According to HSE06, cubic intermetallic CsBa₂Tl in Fm3̄m, #225 has a calculated Eg of 0.00 eV.

At the PBEsol level, calcite (calcium carbonate) (20 GPa) shows a softest optical mode frequency at q = 0 (negative if unstable) of -129.9 cm⁻¹.